Task: estimate the PET-MAD-S 1.6 (machine-learned potential) result for HgZn5S4Te2 (Cm, no. 8).
Answer: frequency of the lowest Γ-point optical mode (negative values denote imaginary frequencies) 35.88 cm^-1

Task: estimate the DFT-PBEsol result for MgLiTe2 (Amm2).
Answer: frequency of the lowest Γ-point optical mode (negative values denote imaginary frequencies) 39.12 cm^-1

Task: estimate the DFT-PBEsol result for TiWCN (Pmn21, no. 31).
Answer: frequency of the lowest Γ-point optical mode (negative values denote imaginary frequencies) 151.4 cm^-1, λep 0.699 and electron MFP at 300 K 1.890 nm

Q: What does DFT-PBEsol give for Cd4Hg2STe5 (P3m1, no. 156) (+1% biaxial strain parallel to (0001))?
A: The frequency of the lowest Γ-point optical mode (negative values denote imaginary frequencies) is 14.98 cm^-1.

Q: What does DFT-r2SCAN give for SrCaYAgSe4 (P2/m, no. 10)?
A: The frequency of the lowest Γ-point optical mode (negative values denote imaginary frequencies) is 11.47 cm^-1, the mean electronic dielectric constant ε∞ is 6.098 and the polarization-averaged long-wavelength refractive index is 2.469.

Task: estimate the DFT-PBEsol result for GaAl5PAs5 (P3m1, no. 156) (+2.4% biaxial strain parallel to (0001)).
Answer: frequency of the lowest Γ-point optical mode (negative values denote imaginary frequencies) 42.15 cm^-1

Task: estimate the DFT-HSE06 result for Fr2K2OI2 (I4/mmm, no. 139).
Answer: frequency of the lowest Γ-point optical mode (negative values denote imaginary frequencies) 27.03 cm^-1

Q: What does DFT-HSE06 give for MgRuIrGe (F-43m)?
A: The frequency of the lowest Γ-point optical mode (negative values denote imaginary frequencies) is 170.9 cm^-1.

Task: estimate the PET-OMAD-S (machine-learned potential) result for Ti2TaW5 (C2/m) (+4.5% biaxial strain in the (001) plane, other dimensions held).
Answer: frequency of the lowest Γ-point optical mode (negative values denote imaginary frequencies) 104.5 cm^-1

Q: What does DFT-r2SCAN give for Fe6GaGe (P4/mmm, no. 123)?
A: The frequency of the lowest Γ-point optical mode (negative values denote imaginary frequencies) is 153.3 cm^-1.

Task: estimate the DFT-r2SCAN result for Cu2IrHg (P4/mmm) (on the lattice of Cu2IrZn).
Answer: frequency of the lowest Γ-point optical mode (negative values denote imaginary frequencies) 104.0 cm^-1

Task: estimate the DFT-PBEsol result for Ag2CuAl6 (P-3m1).
Answer: frequency of the lowest Γ-point optical mode (negative values denote imaginary frequencies) 63.85 cm^-1, e-ph resistivity at 300 K (I ∥ ab) 6.035 μΩ·cm, phonon-limited electrical resistivity ρc at 300 K 6.675 μΩ·cm, λep 0.323 and electron MFP at 300 K 17.41 nm